DFT results

* SrCa2Pd6Pt3 in R-3m: r²SCAN Sr 4d projected DOS at the Fermi level (states/eV per Sr atom) 0.22, Ca 3d projected DOS at the Fermi level (states/eV per Ca atom) 0.11, Pd 4d projected DOS at the Fermi level (states/eV per Pd atom) 0.71, Pt 5d projected DOS at the Fermi level (states/eV per Pt atom) 0.79
* LaMg2Pd9 in P4/mmm: r²SCAN La 5d projected DOS at the Fermi level (states/eV per La atom) 0.52, La 4f projected DOS at the Fermi level (states/eV per La atom) 0.031, Pd 4d projected DOS at the Fermi level (states/eV per Pd atom) 0.77
* Nb6FeIr in Pm-3: r²SCAN Nb 4d projected DOS at the Fermi level (states/eV per Nb atom) 0.77, Fe 3d projected DOS at the Fermi level (states/eV per Fe atom) 0.97, Ir 5d projected DOS at the Fermi level (states/eV per Ir atom) 0.32
* Ti2PdPt in P4/mmm: r²SCAN Ti 3d projected DOS at the Fermi level (states/eV per Ti atom) 1.01, Pd 4d projected DOS at the Fermi level (states/eV per Pd atom) 0.23, Pt 5d projected DOS at the Fermi level (states/eV per Pt atom) 0.22
* Sc3IrIn3Ge2 in P-62m: r²SCAN Sc 3d projected DOS at the Fermi level (states/eV per Sc atom) 0.56, Ir 5d projected DOS at the Fermi level (states/eV per Ir atom) 0.15, In 5s projected DOS at the Fermi level (states/eV per In atom) 0.013, In 5p projected DOS at the Fermi level (states/eV per In atom) 0.11, Ge 4s projected DOS at the Fermi level (states/eV per Ge atom) 0.011, Ge 4p projected DOS at the Fermi level (states/eV per Ge atom) 0.060
* La2ZrPt4Ga3 in P-4m2: r²SCAN La 5d projected DOS at the Fermi level (states/eV per La atom) 0.87, La 4f projected DOS at the Fermi level (states/eV per La atom) 0.10, Zr 4d projected DOS at the Fermi level (states/eV per Zr atom) 1.25, Pt 5d projected DOS at the Fermi level (states/eV per Pt atom) 0.43, Ga 4s projected DOS at the Fermi level (states/eV per Ga atom) 0.042, Ga 4p projected DOS at the Fermi level (states/eV per Ga atom) 0.45
* FeRh6Zn in P4/mmm: r²SCAN Fe 3d projected DOS at the Fermi level (states/eV per Fe atom) 0.47, Rh 4d projected DOS at the Fermi level (states/eV per Rh atom) 1.02, Zn 3d projected DOS at the Fermi level (states/eV per Zn atom) 0.024
* ScHf4NbSi4 in P4/m: r²SCAN Sc 3d projected DOS at the Fermi level (states/eV per Sc atom) 1.31, Hf 5d projected DOS at the Fermi level (states/eV per Hf atom) 0.77, Nb 4d projected DOS at the Fermi level (states/eV per Nb atom) 0.81, Si 3p projected DOS at the Fermi level (states/eV per Si atom) 0.11
* Ca2NiCu in P21/m: r²SCAN Ca 3d projected DOS at the Fermi level (states/eV per Ca atom) 0.25, Ni 3d projected DOS at the Fermi level (states/eV per Ni atom) 0.38, Cu 3d projected DOS at the Fermi level (states/eV per Cu atom) 0.070
* Pd2Te3 in R-3c: r²SCAN+rVV10 Pd 4d projected DOS at the Fermi level (states/eV per Pd atom) 0.31, Te 5s projected DOS at the Fermi level (states/eV per Te atom) 0.039, Te 5p projected DOS at the Fermi level (states/eV per Te atom) 0.53
* LaPd4Sb in Cmmm: r²SCAN La 5d projected DOS at the Fermi level (states/eV per La atom) 0.54, La 4f projected DOS at the Fermi level (states/eV per La atom) 0.046, Pd 4d projected DOS at the Fermi level (states/eV per Pd atom) 0.26, Sb 5s projected DOS at the Fermi level (states/eV per Sb atom) 0.082, Sb 5p projected DOS at the Fermi level (states/eV per Sb atom) 0.40
* Co2PuI8 in P-1: r²SCAN+U+rVV10 Co 3d projected DOS at the Fermi level (states/eV per Co atom) 0.039, Pu 6d projected DOS at the Fermi level (states/eV per Pu atom) 0.018, Pu 5f projected DOS at the Fermi level (states/eV per Pu atom) 2.80, I 5p projected DOS at the Fermi level (states/eV per I atom) 0.41
* Ni9CuZn2 in P4/mmm: r²SCAN Ni 3d projected DOS at the Fermi level (states/eV per Ni atom) 0.71, Cu 3d projected DOS at the Fermi level (states/eV per Cu atom) 0.26, Zn 3d projected DOS at the Fermi level (states/eV per Zn atom) 0.021
* ScCu5In7 in Imm2: r²SCAN Sc 3d projected DOS at the Fermi level (states/eV per Sc atom) 0.76, Cu 3d projected DOS at the Fermi level (states/eV per Cu atom) 0.061, In 5s projected DOS at the Fermi level (states/eV per In atom) 0.066, In 5p projected DOS at the Fermi level (states/eV per In atom) 0.21
* YCo4Si in P-6m2: r²SCAN Y 4d projected DOS at the Fermi level (states/eV per Y atom) 0.28, Co 3d projected DOS at the Fermi level (states/eV per Co atom) 0.63, Si 3p projected DOS at the Fermi level (states/eV per Si atom) 0.34
* CoBi2 in C2/m: r²SCAN+rVV10 Co 3d projected DOS at the Fermi level (states/eV per Co atom) 0.89, Bi 6s projected DOS at the Fermi level (states/eV per Bi atom) 0.028, Bi 6p projected DOS at the Fermi level (states/eV per Bi atom) 0.33
* ZrTi2GaC in P4/mmm: r²SCAN Zr 4d projected DOS at the Fermi level (states/eV per Zr atom) 0.51, Ti 3d projected DOS at the Fermi level (states/eV per Ti atom) 0.76, Ga 4s projected DOS at the Fermi level (states/eV per Ga atom) 0.004, Ga 4p projected DOS at the Fermi level (states/eV per Ga atom) 0.038, C 2p projected DOS at the Fermi level (states/eV per C atom) 0.039
* Sr2Ag4GeSb3 in P-4m2: r²SCAN+rVV10 Sr 4d projected DOS at the Fermi level (states/eV per Sr atom) 0.18, Ag 4d projected DOS at the Fermi level (states/eV per Ag atom) 0.073, Ge 4s projected DOS at the Fermi level (states/eV per Ge atom) 0.032, Ge 4p projected DOS at the Fermi level (states/eV per Ge atom) 0.33, Sb 5s projected DOS at the Fermi level (states/eV per Sb atom) 0.012, Sb 5p projected DOS at the Fermi level (states/eV per Sb atom) 0.41
* Y3Au4Zn4 in Immm: r²SCAN Y 4d projected DOS at the Fermi level (states/eV per Y atom) 0.88, Au 5d projected DOS at the Fermi level (states/eV per Au atom) 0.062, Zn 3d projected DOS at the Fermi level (states/eV per Zn atom) 0.007
* Hf3FePt12 in P4/mmm: r²SCAN Hf 5d projected DOS at the Fermi level (states/eV per Hf atom) 0.059, Fe 3d projected DOS at the Fermi level (states/eV per Fe atom) 0.28, Pt 5d projected DOS at the Fermi level (states/eV per Pt atom) 0.32
* Mg16PtZn12 in Cm: r²SCAN Pt 5d projected DOS at the Fermi level (states/eV per Pt atom) 0.13, Zn 3d projected DOS at the Fermi level (states/eV per Zn atom) 0.005
* ZrAgZnSn in Pmmm: r²SCAN Zr 4d projected DOS at the Fermi level (states/eV per Zr atom) 0.88, Ag 4d projected DOS at the Fermi level (states/eV per Ag atom) 0.047, Zn 3d projected DOS at the Fermi level (states/eV per Zn atom) 0.008, Sn 5s projected DOS at the Fermi level (states/eV per Sn atom) 0.007, Sn 5p projected DOS at the Fermi level (states/eV per Sn atom) 0.12
* Ca8Rh2In in C2: r²SCAN Ca 3d projected DOS at the Fermi level (states/eV per Ca atom) 0.44, Rh 4d projected DOS at the Fermi level (states/eV per Rh atom) 0.21, In 5s projected DOS at the Fermi level (states/eV per In atom) 0.034, In 5p projected DOS at the Fermi level (states/eV per In atom) 0.97
* Nb6RuAl in Pm-3: r²SCAN Nb 4d projected DOS at the Fermi level (states/eV per Nb atom) 0.76, Ru 4d projected DOS at the Fermi level (states/eV per Ru atom) 0.25, Al 3p projected DOS at the Fermi level (states/eV per Al atom) 0.14